First-principles data

| Formula | Symmetry | Case | Theory | Mean isomer shift δ with respect to NpAl₂ [mm/s] |
|---|---|---|---|---|
| K4Np3MoO12 | C2/m | 237Np Mössbauer spectrum | r2SCAN meta-GGA | -51 |